First-principles data

| crystal | symmetry | method | remark | result |
|---|---|---|---|---|
| HgSn7S8 | Pmc21 | r2SCAN+rVV10 | - | total magnetic moment 0.00 μB/formula unit |
| CoGa3 | P42/mnm | r2SCAN+rVV10 | - | net moment 0.00 μB/formula unit |
| ZnMnS2 | P-4m2 | DFT-r2SCAN | - | magnetic moment 0.00 μB/formula unit |
| SrGe(BO3)2 | R-3 | DFT-r2SCAN | - | total spin moment per formula unit 0.00 μB |
| AgCu5S4 | P-4 | DFT-r2SCAN | the magnetic order is undecided | net moment 1.05 μB/formula unit |
| Bi2Nb3S6 | P63/mcm | DFT-r2SCAN | - | total spin moment 0.00 μB per formula unit |
| MgLa2CrO6 | R-3 | PBE+U | another spin order may be lower | magnetic moment per formula unit 2.0 μB |
| Sr2Zn5Si3 | P4mm | DFT-r2SCAN | - | total magnetic moment 0.00 μB/formula unit |